Simulation summary

## SnK2As2 (#72)
HSE06 results
volume of the unit cell (Z = 4): 684.5 Å³

## CdMg5YLa (#123)
r2SCAN+D3(BJ) results
cell volume: 192.7 Å³
number of atoms in the cell: 8

## Ni3Fe (#139)
HSE03 results
volume of the unit cell: 90.05 Å³
number of formula units Z: 2

## Sn5S6 (#12)
PBEsol results
unit cell volume (Z = 2): 546.3 Å³
volume per atom: 24.83 Å³

## rocksalt CaS
optB86b-vdW results
cell volume V (Z = 4): 181.0 Å³
volume per atom: 22.62 Å³

## GaYO3 (#167)
PW91 results
unit cell volume (hexagonal axes, 30 atoms): 342.8 Å³

## Tl2GeClBr3 (Immm)
HSE06 results
unit-cell volume (14 atoms): 477.5 Å³
volume per atom: 34.11 Å³

## Rh3RuLa2Si2P2 (#5)
MACE-MPA-0 (machine-learned potential) results
unit cell volume (20 atoms): 344.2 Å³